Simulation summary

formula & symmetry & case & method & remark & result \\
\hline
MgPt2In & P4/mmm, no. 123 & - & r²SCAN & - & DOS(E_F) (with SOC) 0.23 per eV per atom \\
RhPd2Cu5 & I4/mmm, no. 139 & - & r²SCAN & - & DOS at E_F 0.61 per eV per atom \\
CaSb2F12 & P-1, no. 2 & - & r²SCAN+rVV10 & - & zz component of the Ca electric-field-gradient tensor in its principal axis system -1.18 ×10²¹ V/m²; EFG asymmetry parameter η at the Ca site 0.75; magnitude of the Ca quadrupole coupling constant 1.16 MHz; highest pure quadrupole resonance frequency of calcium 0.235 MHz; zz component of the Sb electric-field-gradient tensor in its principal axis system 4.11 ×10²¹ V/m²; EFG asymmetry parameter η at the Sb site 0.23 \\
tetragonal Ba2MgSi2O7 & - & holes in the valence band & HSE06 + SOC & The holes are so heavy that they may hop rather than move in bands, which the calculation assumes & peak τ-scaled power factor σS²/τ at 300 K 9.1 ×10¹⁰ W/(m K² s); peak τ-scaled power factor σS²/τ at 600 K 10 ×10¹⁰ W/(m K² s) \\
VCrPd & P4/nmm, no. 129 & - & r²SCAN & - & Bader volume averaged over V sites 10.9 Å^3; Bader volume averaged over Cr sites 13.5 Å^3; Bader volume averaged over Pd sites 17.3 Å^3 \\
Cu2AuGaSe4 & I-42m, no. 121 & - & r²SCAN & - & σ_abs/V for a small spherical nanoparticle in water at λ = 400–700 nm 9.6 μm²/μm³; σ_abs/V for a small spherical nanoparticle in water at λ = 700–1350 nm 29 μm²/μm³ \\
Mg7Ga & P-6m2 & on the lattice of Mg7Sn & r²SCAN & - & bulk modulus 35 GPa \\
YAcFe2O6 & Cm, no. 8 & - & r²SCAN+U & - & conduction-band effective mass 11.00 mₑ \\
PdNi5 & C2/m, no. 12 & antiferromagnetic order between adjacent (010) planes & SOGGA & - & D(E) averaged from about 0.4 eV below to about 0.4 eV above E_F 2.230 states/eV per atom; maximum spin magnetic moment on a single atom 0.355 μB \\
AgCuAl2Te4 & I-4, no. 82 & - & r²SCAN+rVV10 & - & ab-plane hole mass 0.69 mₑ; hole effective mass along the c axis 0.54 mₑ \\
hexagonal La(0001)/Nb3Pt(111) junction & - & - & r²SCAN+rVV10 & - & work of separation (WoS) 3.28 J/m2; shortest distance across the interface 2.88 Å; V_CPD -0.529 eV \\
AgInHfS4 & Imma, no. 74 & holes in the valence band & r²SCAN + SOC & The undoped crystal's own electrons and holes change the coefficient by 10 μV/K or more up to 10¹⁸ per cm³ at 900 K, and the second set's often at heavier doping and lower temperature too. Those values hang on the gap, and on giving electrons and holes the same relaxation time. r2SCAN usually makes a gap too narrow. HSE06 gives these bands a gap of 1.55 eV & thermoelectric power (TEP) at 900 K with doping of 1e+18 per cubic centimetre 585 uV/K; thermoelectric power (TEP) at 900 K with doping of 1e+19 per cubic centimetre 565 uV/K; thermoelectric power (TEP) at 900 K with doping of 1e+20 per cubic centimetre 371 uV/K; thermoelectric power (TEP) at 900 K with doping of 1e+21 per cubic centimetre 182 uV/K \\
V2AuC & P63/mmc, no. 194 & - & r²SCAN & - & D_calc 10.44 g/cm3; energy above the lowest-energy combination of other phases 8 meV per atom; E_coh 5.54 eV atom⁻¹; DOS at the Fermi level 0.51 per eV per atom \\
SrMo2O4(PO4)2 & P21/c & - & r²SCAN & - & energy above hull (E_hull) 0.0 meV per atom; E_coh 5.62 eV atom⁻¹; D_calc 3.84 g/cm3 \\
Tb2Ir3Ga & R-3m, no. 166 & - & r²SCAN & - & shear modulus 67 GPa; E-modulus 180 GPa \\
Rb3Sc3PaS8 & R-3m, no. 166 & - & r²SCAN+rVV10 & - & Rb 4p PDOS per atom integrated over occupied states 6.0; normalized first moment of the occupied Rb 4p projected density of states about the VBM -12.39 eV; Sc 3d PDOS per atom integrated over occupied states 1.6; Pa 6d PDOS per atom integrated over occupied states 2.5; Pa 5f PDOS per atom integrated over occupied states 1.8; normalized first moment of the occupied Pa 5f projected density of states about the VBM -1.44 eV \\